Calculated properties

Task: estimate the r²SCAN+rVV10 result for a randomly substituted solid solution of Pb0.867Cu0.133S in Fm-3m (remark: The cell didn't keep the structure that is given, since its atoms moved up to 1.4 Å from their sites, so its values are those of a distorted form).
Answer: average length of the lead–sulfur bonds in this structure 2.97 Å and average length of the copper–sulfur bonds in this structure 2.87 Å

Task: estimate the r²SCAN+D3(BJ) result for Ru2 Ti1 Y1 in P4/mmm.
Answer: heat of formation -0.53 eV per atom

Q: What does DFT (r2SCAN) give for C2 Fe1 Mn4 in C2?
A: The elastic stiffness C44 is 115 GPa, the elastic stiffness C55 is 112 GPa, the elastic stiffness C66 is 34.6 GPa, the elastic stiffness C15 is -14.7 GPa, the elastic stiffness C25 is -2.2 GPa and the elastic stiffness C35 is 3.4 GPa.

Q: What does DFT (r2SCAN) give for YZrNi4Ga2 in P-6m2?
A: The volume per atom is 15.2 Å3/atom.

Task: estimate the r²SCAN+rVV10 result for P-doped SiO2 glass (24 cation % P) (remark: a learned potential made the glass).
Answer: mass per unit volume 2.35 g/cc

Q: What does DFT (r2SCAN) give for Mg1 O9 Ra3 Ta2 in P-3m1?
A: The electron density-of-states effective mass is 1.0 m0, the effective conduction band density of states (300 K) is 2.5e+19 cm⁻³, the gap to the next-higher conduction band is 0.12 eV, the hole effective mass m_p* is 2.6 m0, the m_dh* is 11 m0 and the 300 K effective density of valence-band states N_V is 8.9e+20 cm⁻³.

Q: What does at 0 K, r²SCAN+rVV10 give for Ge1 K1 Nd1 S4 in P21?
A: The maximum clamped Pockels coefficient r^S is 3.11 pm/V, the clamped Pockels figure of merit n³r maximised over direction is 32.8 pm/V and the clamped (n³r/ε)_max with ε along the field is 2.95 pm/V.

Q: What does DFT (r2SCAN) give for Sr2AgAuBi2 in P-4m2 (+2% uniaxial strain along [100])?
A: The D(E) averaged from about 0.2 eV below to about 0.2 eV above E_F is 0.057 states/eV per atom, the total energy per atom referenced to zero strain is 1.621 meV atom⁻¹ and the stress along the uniaxial loading direction (positive for tension) is 0.835 GPa.

Task: estimate the DFT (r2SCAN) result for Er1 Na1 O2 in C2/c (absolute temperature 600 K).
Answer: phonon frequency below which 50% of the heat is carried 56 cm^-1 and phonon frequency below which 90% of the heat is carried 190 cm^-1

Q: What does DFT (r2SCAN) give for a randomly substituted solid solution of AgGa(S0.625Se0.375)2 in I-42d?
A: The volume per atom is 22.7 Å3/atom.

Q: What does r²SCAN with HSE06 band edges give for a Hg-on-Se antisite (Hg_Se) in Hg1 Rh2 Se4 in Fd-3m (in the growth limit that most favours this defect) (remark: further charges may be stable)?
A: The formation energy in the +2 charge state with the Fermi level at the valence band maximum is 0.00 eV and the formation energy in the +1 charge state with the Fermi level at the valence band maximum is 0.78 eV.

Task: estimate the hybrid DFT (HSE06) result for Ca2LaAgF8 in I4/mmm.
Answer: theoretical minimum direct band gap 5.70 eV

Q: What does DFT (r2SCAN) give for B1 Co4 P3 in Pm (remark: metallic, and in good metals electrons carry most of the heat)?
A: The Pugh's ratio B/G is 1.54, the longitudinal sound velocity v_L is 7.90 km/s, the transverse elastic wave velocity v_t is 4.66 km/s, the mean sound speed is 5.16 km/s, the Θ_D is 703 K and the minimum lattice thermal conductivity κ_min is 2.0 W/m-K.

Task: estimate the DFT (r2SCAN) result for AgNiTe in F-43m.
Answer: number of 4d electrons per silver atom in filled states 9.8, Ag 4d-band center vs. E_F (occupied states) -4.78 eV, number of 3d electrons per nickel atom in filled states 9.0, Ni 3d-band center vs. E_F (occupied states) -1.47 eV, number of 5s electrons per tellurium atom in filled states 1.8 and Te 5s-band center vs. E_F (occupied states) -12.35 eV

Q: What does r²SCAN+rVV10 give for a NbC(100) contact to single-layer antimonene?
A: The W_ad (unrelaxed) is 0.677 J/m², the interfacial spacing is 2.97 Å, the contact work function is 3.69 eV and the vacuum level change (sheet-covered minus bare surface) is 0.194 eV.

Q: What does r²SCAN+U give for α-CoSO4?
A: The shear modulus is 44 GPa and the Young's modulus E is 111 GPa.

Q: What does PET-OMat-S (machine-learned potential) give for Ag3 Hf1 Ti2 in P4/mmm?
A: The lowest ω_opt(Γ) (< 0 if imaginary) is 64.64 cm^-1.

Q: What does AM05 give for hexagonal WSi2 (biaxial ε_∥ = +2%, (10-10) plane)?
A: The lowest ω_opt(Γ) (< 0 if imaginary) is 147.3 cm^-1.

Q: What does r²SCAN+U give for SnMoF5 in C2/c?
A: The energy above hull (E_hull) is 25 meV atom⁻¹, the theoretical density is 4.83 g/cc and the SOC-corrected formation energy is -2.604 eV per atom.

Q: What does DD-RSH-CAM give for Si incorporated on the Ga sublattice (Si_Ga) in ZnGa2O4 spinel (remark: further charges may be stable)?
A: The (+/0) donor level above the valence band is 5.81 eV and the (+/0) donor level below the conduction band is 0.03 eV.

Task: estimate the DFT (r2SCAN) result for Ac2 Ba1 Tl3 in P4/mmm.
Answer: Bader partial charge averaged over Ba sites 1.16 e, Bader partial charge averaged over Ac sites 1.40 e and Bader partial charge averaged over Tl sites -1.32 e

Task: estimate the HSE12s result for B1 Ga1 P2 in P3m1.
Answer: theoretical electronic band gap 0.79 eV

Task: estimate the DFT (r2SCAN) result for Au1 Pt3 Si4 Sr2 in P-4m2.
Answer: elastic stiffness C11 195 GPa, elastic stiffness C12 66.8 GPa, elastic stiffness C13 97.5 GPa, elastic stiffness C33 189 GPa, elastic stiffness C44 61.5 GPa and elastic stiffness C66 27.7 GPa

Task: estimate the HSE12s result for Fe4Co2Al3Si3 in Imm2.
Answer: D(E) averaged from about 0.4 eV below to about 0.4 eV above E_F 0.106 states/eV per atom and mixing energy relative to Co2AlSi and Fe2AlSi in the Fm-3m structure -12.86 meV atom⁻¹